ZrNbRuC [P63mc]
functional: HSE
mean density of states in a window of roughly ±0.2 eV centred on E_F: 0.383 states/eV per atom

YAg2Zn2 [I4/mmm]
functional: DFT-LDA
mean density of states in a window of roughly ±0.2 eV centred on E_F: 0.548 states/eV per atom

MgYCu2 [P63/mmc]
functional: LAK
mean density of states in a window of roughly ±0.2 eV centred on E_F: 0.696 states/eV per atom

TiPd3SiGe [P-6m2]
functional: r²SCAN
mean density of states in a window of roughly ±0.2 eV centred on E_F: 0.571 states/eV per atom